Sn2Se3 (space group Pnma, orthorhombic) by r2SCAN meta-GGA → conventional cell volume (Z = 4) 563.5 Å³
TiIrP (space group F-43m, cubic) by r2SCAN meta-GGA → unit cell volume (12 atoms) 192.5 Å³
Ni4PdSn (space group P-1, triclinic) by r2SCAN meta-GGA → unit-cell volume 76.08 Å³, number of atoms in the cell 6
Y3LuSb2Te2 (space group Cm, monoclinic) by r2SCAN+D3(BJ)-ATM → unit-cell volume 461.2 Å³, number of formula units Z 2
LaClAt2 (space group R3m, rhombohedral) by rev-vdW-DF2 → unit cell volume (hexagonal axes, 12 atoms) 468.8 Å³
SbBiTeSe2 (space group Cm, monoclinic) by PET-MAD-S 1.6+D3(BJ) (machine-learned potential) → volume of the conventional unit cell (Z = 4) 603.6 Å³
Mg4Zn3O7 (space group Cm) by DFT (PBEsol) → conventional cell volume (28 atoms) 266.4 Å³
CaPdBi (space group Pnma, orthorhombic) by r2SCAN meta-GGA → unit-cell volume (Z = 4) 290.2 Å³, volume per atom 24.18 Å³
HfGa (space group I4_1/amd, tetragonal) by r2SCAN meta-GGA → cell volume V (Z = 8) 294.7 Å³
GdAuPb (space group F-43m) by r2SCAN meta-GGA → unit cell volume 320.0 Å³, number of formula units Z 4
B2 ScAg (space group Pm-3m) by r2SCAN meta-GGA → unit cell volume (2 atoms) 39.94 Å³, volume per atom 19.97 Å³
HfTiAu2 (space group C2/m, monoclinic) by MACE-MPA-0 (machine-learned potential) → volume of the unit cell (16 atoms) 294.1 Å³